r2SCAN+rVV10 gives Ge2TeSe (P63mc, #186) a net moment of 0.00 μB per formula unit.
r2SCAN meta-GGA predicts that Y3Pd2Si (Pnma, #62) has a net moment of 0.00 μB per formula unit.
DFT (PBEsol) predicts that Sr4Mn3ReSi4 (I-42m, #121) (remark: another spin order may be lower) has a net moment of 6.77 μB per formula unit.
r2SCAN meta-GGA gives Ti2PtAl3 (P63/mmc) (remark: doubtful; another spin order may be lower) a net moment of 2.64 μB per formula unit.
DFT (PBEsol) gives VW (Fd-3m, #227) a net moment of 0.00 μB per formula unit.
r2SCAN meta-GGA gives Na6Mg3Ge4Se12 (P2, #3) a net moment of 0.00 μB per formula unit.
r2SCAN meta-GGA predicts that NbMoFeB2 (Cmmm, #65) has a net moment of 0.00 μB per formula unit.
vdW-DF-C09 predicts that HfZr2MoO8 (P-4m2, #115) (remark: another spin order may be lower) has a net moment of 1.99 μB per formula unit.
HSE12s gives HfNi5 (F-43m) a net moment of 3.00 μB per formula unit.
r2SCAN+D4 predicts that As2S3IBr2 (P1) has a net moment of 0.00 μB per formula unit.
r2SCAN+U gives CsMo3O8 (P-3m1, #164) a net moment of 0.00 μB per formula unit.
DFT (PBEsol) predicts that FeSeO4 (Pmn21, #31) (remark: not the ground state) has a net moment of 4.01 μB per formula unit.
revTPSS predicts that WVTe4 (P-6m2, #187) (remark: another spin order may be lower) has a net moment of 0.95 μB per formula unit.
r2SCAN meta-GGA gives Ti2AlB6 (C2/m, #12) a net moment of 0.00 μB per formula unit.
DFT-LDA gives CdMn3Se2Te2 (R3m, #160) (remark: not the ground state) a net moment of 14.77 μB per formula unit.
r2SCAN meta-GGA predicts that ScHfZnIn (P4mm) has a net moment of 0.23 μB per formula unit.
MS1 gives MnC2N2S2 (P-1) a net moment of 0.00 μB per formula unit.
r2SCAN meta-GGA predicts that AgIn3As2S2 (P-4m2, #115) has a net moment of 0.00 μB per formula unit.
r2SCAN meta-GGA predicts that BaMg3In2 (P6/mmm, #191) has a net moment of 0.00 μB per formula unit.
r2SCAN+U predicts that MnSn(PO4)2 (C2/m) has a net moment of 0.00 μB per formula unit.
r2SCAN meta-GGA gives Ca17AuMo5ReO36 (P1, #1) a net moment of 0.00 μB per formula unit.
r2SCAN meta-GGA gives Mg2Zr (P-3m1, #164) a net moment of 0.00 μB per formula unit.
r2SCAN meta-GGA predicts that Y2VIr4Ge3 (P-4m2, #115) has a net moment of 0.00 μB per formula unit.
r2SCAN+U+rVV10 gives LiMnO2 (Pnma) a net moment of 0.00 μB per formula unit.